Computed values

We ran r2SCAN on rhombohedral YPdGe2 (R-3m) and found that its volume of the conventional unit cell (hexagonal axes) is 230.8 Å³ and its number of atoms in the cell is 12.
When tetragonal ZrV4N5 (I4/mmm) is calculated with LDA, the unit cell volume (Z = 2) is 182.5 Å³ and the volume per atom is 9.124 Å³.
When GaAl2NSb2 (Cm) is calculated with PET-MAD-S 1.6 (machine-learned potential), the cell volume V (12 atoms) is 253.2 Å³.
When orthorhombic LaYScGa2 (F222) is calculated with PBEsol, the unit-cell volume (20 atoms) is 497.1 Å³.